Calculated properties

Sn3Ge2C in #119 | PET-OMAD-S (machine-learned potential) | unit cell volume (Z = 2) 285.0 Å³ | volume per atom 23.75 Å³
Cd2SSe in R-3m | PBEsol | unit cell volume (hexagonal axes, 12 atoms) 252.6 Å³